| Formula | Space group | Case | Method | Work function φ [eV] |
|---|---|---|---|---|
| (11-20)-oriented hexagonal Ti4RuAlN2 surface | P-6m2 | 4.4 Å slab | GGA-PBEsol | 3.75 |
| La2In | Pnma | (010) surface, 11.1 Å film | HSE | 3.11 |
| (11-20)-oriented hexagonal Ta5Ge3B surface | P6_3/mcm | - | r²SCAN | 4.46 |
| (106)-oriented tetragonal Ti8PdZn3 surface | P4/mmm | Ti8PdZn3-terminated, with Ti8PdZn3 beneath | r²SCAN | 4.34 |
| (100)-oriented monoclinic Ni3Cu7 surface | C2/m | 12.4 Å slab | r²SCAN | 4.34 |
| (110)-oriented orthorhombic YRh3Si2 surface | Imma | Si-terminated, with Rh beneath | r²SCAN | 4.83 |
| (10-10)-oriented hexagonal TaMoSi surface | P-62m | 11.9 Å slab | r²SCAN | 4.47 |
| (30-2)-oriented monoclinic CaCu4P2 surface | P2_1/c | - | r²SCAN | 4.24 |
| tetragonal V2O(PO4) | - | (101) surface, terminated by 3 O, with P beneath | r²SCAN | 6.43 |
| Zr2WRu5B2 | P4/mbm | (311) surface | r²SCAN | 4.29 |
| (301)-oriented tetragonal MgCu8 surface | I4/mmm | - | r²SCAN | 4.56 |
| (100)-oriented tetragonal MnAuAg surface | I4mm | 6.6 Å slab | GGA-PBEsol | 4.28 |
| (011)-oriented orthorhombic Y3C surface | Immm | Y-terminated, with C beneath | r2SCAN+rVV10 | 2.60 |
| (110)-oriented cubic MgInCr4Se8 surface | F-43m | MgInCr2Se4-terminated, with 2 Se beneath | r²SCAN | 4.51 |
| (10-10)-oriented hexagonal Ba5Al5Sn surface | P-6m2 | terminated by 2 Ba, with 2 Al beneath | r²SCAN | 2.44 |
| (001)-oriented orthorhombic Ba6BiSe4 surface | Cmcm | BaBi-terminated, with Ba beneath | r2SCAN+rVV10 | 2.35 |